Simulation summary

Compound  Symmetry  Case  Method  Remark  Result
CdTe  -  (Cl_Te–Ga_Cd) defect complex  HSE  -  binding energy of the complex for Fermi level at the valence band maximum (positive if bound) -0.37 eV; binding energy of the complex for Fermi level in the middle of the gap (positive if bound) -0.37 eV; binding energy of the complex for Fermi level at the conduction band minimum (positive if bound) 0.69 eV; binding energy of the complex for neutral pair from neutral constituents (positive if bound) 0.69 eV
HfZrO4  Pc  Mg on Hf's site next to Ti on Hf's site, an ordered alloy  r²SCAN  -  binding energy of the complex for (Mg_Hf–Ti_Hf)²⁻ from Mg_Hf²⁻ + Ti_Hf⁰ (positive if bound) 0.17 eV; binding energy of the complex for (Mg_Hf–Ti_Hf)³⁻ from Mg_Hf²⁻ + Ti_Hf⁻ (positive if bound) -0.23 eV; binding energy of the complex for (Mg_Hf–Ti_Hf)⁴⁻ from Mg_Hf²⁻ + Ti_Hf²⁻ (positive if bound) -0.50 eV
4H-SiC  -  (As_Si–F_C) defect complex  HSE  -  binding energy of the complex for (As_Si–F_C)²⁺ from As_Si⁺ + F_C⁺ (positive if bound) 0.99 eV; binding energy of the complex for (As_Si–F_C)⁺ from As_Si⁺ + F_C⁰ (positive if bound) 1.88 eV; binding energy of the complex for (As_Si–F_C)⁰ from As_Si⁺ + F_C⁻ (positive if bound) 2.46 eV
Si  -  (As_Si–Ge_Si) defect complex  r²SCAN  -  binding energy of the complex for (As_Si–Ge_Si)⁺ from As_Si⁺ + Ge_Si⁰ (positive if bound) 0.01 eV
InGaZnO₄  P2/m, monoclinic  (Li_Zn–Li_Zn) defect complex, modeled as an ordered alloy  HSE  -  binding energy of the complex for (Li_Zn–Li_Zn)⁻ from Li_Zn⁻ + Li_Zn⁰ (positive if bound) 0.23 eV; binding energy of the complex for (Li_Zn–Li_Zn)²⁻ from Li_Zn⁻ + Li_Zn⁻ (positive if bound) -0.40 eV
monoclinic HfO₂  -  (Mg_Hf–Nb_Hf) defect complex  HSE  the host may rearrange around Mg_Hf–Nb_Hf(+1); the host may rearrange around Mg_Hf(+2)  binding energy of the complex for Fermi level at the host's own trapped hole's level (positive if bound) -0.31 eV
alpha-quartz SiO₂  P3₂21, trigonal  (Hf_Si–Kᵢ) defect complex  HSE  the host may rearrange around Hf_Si–K_i(-1); the host may rearrange around K_i(-1)  binding energy of the complex for Fermi level at the conduction band minimum (positive if bound) 0.72 eV
C-type Y₂O₃  -  (Ca_Y–Ge_Y) defect complex  HSE  the host may rearrange around Ca_Y(+1)  binding energy of the complex for (Ca_Y–Ge_Y)²⁺ from Ca_Y⁺ + Ge_Y⁺ (positive if bound) 0.94 eV
zinc-blende GaAs  F-43m  C on As's site next to a vacancy of Ga  HSE  C_As–v_Ga can rearrange into a lower defect; v_Ga can rearrange into a lower defect  binding energy of the complex for (C_As–V_Ga)⁻ from C_As⁻ + V_Ga⁰ (positive if bound) -0.09 eV; binding energy of the complex for (C_As–V_Ga)²⁻ from C_As⁻ + V_Ga⁻ (positive if bound) -0.34 eV; binding energy of the complex for (C_As–V_Ga)³⁻ from C_As⁻ + V_Ga²⁻ (positive if bound) -0.51 eV
GaN  -  (Be_Ga–Sc_Ga) defect complex  HSE  -  binding energy of the complex for Fermi level at the valence band maximum (positive if bound) 0.13 eV; binding energy of the complex for Fermi level in the middle of the gap (positive if bound) 0.07 eV; binding energy of the complex for Fermi level at the conduction band minimum (positive if bound) 0.07 eV; binding energy of the complex for neutral pair from neutral constituents (positive if bound) 0.13 eV
zinc-blende GaSb  F-43m  Ga on Sb's site next to a vacancy of Sb  HSE  Ga_Sb–v_Sb(-3) can rearrange into a lower defect; the host may rearrange around Ga_Sb–v_Sb(-3); Ga_Sb–v_Sb can rearrange into a lower defect; v_Sb(-1) can rearrange into a lower defect; v_Sb can rearrange into a lower defect  binding energy of the complex for Fermi level at the conduction band minimum (positive if bound) 0.11 eV
monoclinic ZrO₂  -  (F_O–Nb_Zr) defect complex  PBE0  -  binding energy of the complex for (F_O–Nb_Zr)²⁺ from F_O⁺ + Nb_Zr⁺ (positive if bound) -0.30 eV; binding energy of the complex for (F_O–Nb_Zr)⁺ from F_O⁺ + Nb_Zr⁰ (positive if bound) 0.01 eV; binding energy of the complex for (F_O–Nb_Zr)⁰ from F_O⁺ + Nb_Zr⁻ (positive if bound) 0.37 eV
ZnO  -  (F_O–S_O) defect complex  HSE  the host may rearrange around S_O(+2)  binding energy of the complex for Fermi level at the valence band maximum (positive if bound) -0.13 eV
α-Al₂O₃  R-3c, rhombohedral  (C_Al–Oᵢ) defect complex  HSE  C_Al–O_i(-7) is lower with its parts further apart; the host may rearrange around C_Al–O_i(-7); some electrons of C_Al–O_i(-7) may be the host's own; C_Al–O_i(-7) may not be converged; the host may rearrange around C_Al(-3)  binding energy of the complex for Fermi level at the conduction band minimum (positive if bound) 0.73 eV
beta-Si₃N₄  P6₃/m, hexagonal  (Ge_Si–Oᵢ) defect complex  HSE  the host may rearrange around Ge_Si–O_i(-2); the host may rearrange around O_i(-2)  binding energy of the complex for (Ge_Si–Oᵢ)²⁻ from Ge_Si⁰ + Oᵢ²⁻ (positive if bound) 0.17 eV
bixbyite In2O3  Ia-3  C on O's site next to F on O's site  HSE  -  binding energy of the complex for (C_O–F_O)³⁺ from C_O²⁺ + F_O⁺ (positive if bound) -0.27 eV; binding energy of the complex for (C_O–F_O)⁺ from C_O²⁺ + F_O⁺ + 2 e⁻ (positive if bound) 0.12 eV; binding energy of the complex for (C_O–F_O)⁻ from C_O²⁺ + F_O⁺ + 4 e⁻ (positive if bound) 0.27 eV
zinc-blende SiGe  F-43m  C on Si's site next to P on Ge's site, an ordered alloy  r²SCAN  C_Si–P_Ge(+1) can rearrange into a lower defect; C_Si(0) can rearrange into a lower defect  binding energy of the complex for (C_Si–P_Ge)⁺ from C_Si⁰ + P_Ge⁺ (positive if bound) -0.46 eV
rutile GeO2  P42/mnm  Si on Ge's site next to a vacancy of O  HSE  -  binding energy of the complex for Fermi level at the valence band maximum (positive if bound) 0.25 eV; binding energy of the complex for Fermi level in the middle of the gap (positive if bound) 0.25 eV; binding energy of the complex for Fermi level at the conduction band minimum (positive if bound) 0.12 eV; binding energy of the complex for neutral pair from neutral constituents (positive if bound) 0.12 eV
cubic Sc₂O₃  Ia-3, cubic  (F_O–N_O) defect complex  r²SCAN  -  binding energy of the complex for (F_O–N_O)³⁺ from F_O⁺ + N_O²⁺ (positive if bound) -0.32 eV; binding energy of the complex for (F_O–N_O)²⁺ from F_O⁺ + N_O⁺ (positive if bound) -0.09 eV; binding energy of the complex for (F_O–N_O)⁺ from F_O⁺ + N_O⁰ (positive if bound) 0.10 eV; binding energy of the complex for (F_O–N_O)⁰ from F_O⁺ + N_O⁻ (positive if bound) 0.33 eV; binding energy of the complex for (F_O–N_O)⁻ from F_O⁰ + N_O⁻ (positive if bound) 0.05 eV; binding energy of the complex for (F_O–N_O)²⁻ from F_O⁻ + N_O⁻ (positive if bound) -0.20 eV
β-Ga₂O₃  C2/m, monoclinic  (Fe_Ga–Zr_Ga) defect complex  HSE  -  binding energy of the complex for (Fe_Ga–Zr_Ga)⁺ from Fe_Ga⁰ + Zr_Ga⁺ (positive if bound) 0.05 eV; binding energy of the complex for (Fe_Ga–Zr_Ga)⁰ from Fe_Ga⁻ + Zr_Ga⁺ (positive if bound) 0.64 eV
hafnon (HfSiO₄)  -  (V_Hf–V_O) defect complex  r²SCAN  the host may rearrange around v_Hf–v_O(+3); v_Hf–v_O(+3) may not be converged; the host may rearrange around v_Hf(+1)  binding energy of the complex for (V_Hf–V_O)³⁺ from V_Hf⁺ + V_O²⁺ (positive if bound) 1.37 eV
AlAs  -  (C_As–V_Al) defect complex  HSE  C_As–v_Al can rearrange into a lower defect; v_Al can rearrange into a lower defect  binding energy of the complex for Fermi level in the middle of the gap (positive if bound) -0.50 eV; binding energy of the complex for Fermi level at the conduction band minimum (positive if bound) -1.47 eV
CaF2  Fm-3m  La on Ca's site next to O on F's site  r²SCAN  -  binding energy of the complex for (La_Ca–O_F)⁺ from La_Ca⁺ + O_F⁰ (positive if bound) 0.05 eV; binding energy of the complex for (La_Ca–O_F)⁰ from La_Ca⁺ + O_F⁻ (positive if bound) 1.24 eV
hexagonal La₂O₃  -  (Hf_La–Si_La) defect complex  HSE  -  binding energy of the complex for (Hf_La–Si_La)²⁺ from Hf_La⁺ + Si_La⁺ (positive if bound) 0.34 eV
AlN  -  (Si_Al–Zn_Al) defect complex  r²SCAN  -  binding energy of the complex for (Si_Al–Zn_Al)⁺ from Si_Al⁺ + Zn_Al⁰ (positive if bound) 0.19 eV; binding energy of the complex for (Si_Al–Zn_Al)⁰ from Si_Al⁺ + Zn_Al⁻ (positive if bound) 0.65 eV